At the LDA level, rock-salt CW shows a unit-cell volume of 80.39 Å³ and a number of atoms in the cell of 8. According to PBE+D3(BJ), epsilon-InSe has a unit-cell volume of 234.6 Å³ and a number of atoms in the cell of 8. According to HSE06+D3, InAsSe3 (Cmc21) has a volume of the unit cell (20 atoms) of 466.0 Å³. At the r2SCAN level, BaMg5Sn2 (No. 71) shows a cell volume (16 atoms) of 437.6 Å³ and a volume per atom of 27.35 Å³. According to LDA, CdF6ScTl (No. 149) (remark: doubtful: it relaxed to a cell whose proportions differ from the given one's by over 8%) has a unit cell volume of 151.8 Å³ and a number of formula units Z of 1. At the HSE06 level, HfZrN2Se (C2/m) shows a unit cell volume of 301.2 Å³ and a number of atoms in the cell of 20. At the r2SCAN level, Co4GeSi3 (No. 8) shows a cell volume V (16 atoms) of 190.8 Å³. At the CHGNet 0.3.0 (machine-learned potential) level, Ca2GaO6V (No. 14) shows a conventional cell volume (Z = 2) of 224.5 Å³.